First-principles data

Q: What does DFT (r2SCAN) give for TaCoNi2 in Amm2?
A: The volume of the unit cell is 189.9 Å³ and the number of atoms in the cell is 16.

Task: estimate the DFT-PBEsol result for YScTa2O8 in C2.
Answer: volume of the unit cell (Z = 2) 276.1 Å³ and volume per atom 11.50 Å³

Task: estimate the MACE-MPA-0 (machine-learned potential) result for TiVWN3 in P-6.
Answer: volume of the unit cell (Z = 1) 56.90 Å³

Q: What does rVV10 give for C18H14O2Se2 in P-1?
A: The volume of the unit cell (36 atoms) is 382.6 Å³.

Task: estimate the DFT-PBEsol result for Fe3Ir in P6_3/mmc.
Answer: volume of the unit cell (8 atoms) 87.31 Å³

Task: estimate the DFT-PBEsol result for Cu2AgNi3O6 in C2/m (remark: doubtful: it relaxed to a cell whose proportions differ from the given one's by over 8%).
Answer: volume of the unit cell 250.5 Å³ and number of formula units Z 2

Q: What does PET-OMAD-S (machine-learned potential) give for gallium(III) nitride?
A: The volume of the unit cell is 45.52 Å³ and the number of formula units Z is 2.

Task: estimate the optB88-vdW result for MnP-type palladium monogermanide.
Answer: volume of the unit cell 133.2 Å³, number of formula units Z 4 and volume per atom 16.65 Å³

Q: What does PET-OMAD-S (machine-learned potential) give for Mo3WRu10Cu2 in Imm2?
A: The volume of the unit cell (32 atoms) is 434.2 Å³.

Task: estimate the DFT-PBEsol result for ZrAu2Al in Fm-3m.
Answer: volume of the unit cell (16 atoms) 284.2 Å³ and volume per atom 17.76 Å³

Q: What does DFT (r2SCAN) give for Ni2Si3P3 in R-3?
A: The volume of the unit cell (hexagonal axes) is 728.6 Å³ and the number of atoms in the cell is 48.

Q: What does SevenNet-l3i5 (machine-learned potential) give for CaPbCdO2Br2 in Cm?
A: The volume of the unit cell (14 atoms) is 323.4 Å³.